{"compound": "BiSeO", "space_group": "I4/mmm, No. 139", "method": "SG4", "volume of the unit cell [Å³]": 241.7, "number of formula units Z": 4, "volume per atom [Å³]": 20.14}
{"compound": "Sc₂Au₂C", "space_group": "R3̄m, No. 166", "method": "PET-OMat-S (machine-learned potential)", "volume of the unit cell (hexagonal axes) [Å³]": 261.4, "number of formula units Z": 3}
{"compound": "La₂ZrN₂Se₂", "space_group": "I4/mmm, No. 139", "method": "r²SCAN", "volume of the unit cell [Å³]": 284.8, "number of formula units Z": 2}
{"compound": "MgZnO₂", "space_group": "P4/mmm, No. 123", "method": "revPBE", "volume of the unit cell [Å³]": 40.75, "number of atoms in the cell": 4}
{"compound": "HfZrTiS₆", "space_group": "Cm, No. 8", "method": "MACE-MPA-0+D3(BJ) (machine-learned potential)", "volume of the unit cell (18 atoms) [Å³]": 377.2}
{"compound": "Au4Ag", "space_group": "R-3m", "method": "RPBE", "volume of the unit cell (hexagonal axes, 15 atoms) [Å³]": 280.9, "volume per atom [Å³]": 18.73}
{"compound": "InAl₂F₉", "space_group": "P4/mmm, No. 123", "method": "PBEsol", "volume of the unit cell (Z = 1) [Å³]": 167.5}
{"compound": "CaPdAuSn2", "space_group": "P4/nmm", "method": "r²SCAN", "volume of the unit cell (Z = 2) [Å³]": 230.9}
{"compound": "Sc₃Y₂GaN₆", "space_group": "P3m1, No. 156", "method": "PET-MAD-S 1.6 (machine-learned potential)", "volume of the unit cell [Å³]": 172.9, "number of atoms in the cell": 12}
{"compound": "Cs₃Ta₂Te₆", "space_group": "Amm2, No. 38", "method": "r²SCAN", "volume of the unit cell (22 atoms) [Å³]": 971.1}
{"compound": "BaSr₂Ti₂SnO₉", "space_group": "P3m1, No. 156", "method": "PBE", "volume of the unit cell (Z = 1) [Å³]": 195.5}
{"compound": "RhPdO2", "space_group": "R-3m", "method": "PBEsol", "volume of the unit cell (hexagonal axes, 12 atoms) [Å³]": 141.6, "volume per atom [Å³]": 11.80}
{"compound": "HfZrIr₂Co₂Cd₂", "space_group": "P4̄m2, No. 115", "method": "r²SCAN", "volume of the unit cell [Å³]": 127.4, "number of formula units Z": 1}
{"compound": "Ca₂AsH", "space_group": "P3̄m1, No. 164", "method": "PBEsol", "volume of the unit cell [Å³]": 97.05, "number of formula units Z": 1}
{"compound": "Li₄LuMgP₃", "space_group": "R3m, No. 160", "method": "r2SCAN+rVV10", "volume of the unit cell (hexagonal axes) [Å³]": 435.2, "number of formula units Z": 3}
{"compound": "TaNbN2", "space_group": "Pmm2", "method": "PBE", "volume of the unit cell [Å³]": 131.3, "number of formula units Z": 3}
{"compound": "1T-hafnium diselenide", "space_group": "P3̄m1, No. 164", "method": "LDA", "volume of the unit cell (3 atoms) [Å³]": 69.60}
{"compound": "AgGa₂AsTe₂", "space_group": "I4̄m2, No. 119", "method": "PBE0+SOC", "volume of the unit cell [Å³]": 335.9, "number of formula units Z": 2}
{"compound": "Pb5Mg2S5Se2", "space_group": "R3m", "method": "MACE-MPA-0 (machine-learned potential)", "volume of the unit cell (hexagonal axes) [Å³]": 1065, "number of formula units Z": 3, "volume per atom [Å³]": 25.35}
{"compound": "MgLa", "space_group": "P4/nmm, No. 129", "method": "MACE-MPA-0 (machine-learned potential)", "volume of the unit cell [Å³]": 123.0, "number of atoms in the cell": 4}
{"compound": "Cs3As2Cl9", "space_group": "P-3m1", "method": "MS-PBEl", "volume of the unit cell [Å³]": 483.1, "number of formula units Z": 1}
{"compound": "WMoRu4Ag2", "space_group": "Amm2", "method": "PET-OMAD-S (machine-learned potential)", "volume of the unit cell [Å³]": 232.2, "number of formula units Z": 2}
{"compound": "Sn₂PbSiO₈", "space_group": "P2, No. 3", "method": "PBEsol", "volume of the unit cell [Å³]": 134.5, "number of formula units Z": 1, "volume per atom [Å³]": 11.21}
{"compound": "YCu₃O₆", "space_group": "C2/c, No. 15", "method": "r²SCAN", "volume of the unit cell [Å³]": 456.0, "number of formula units Z": 4}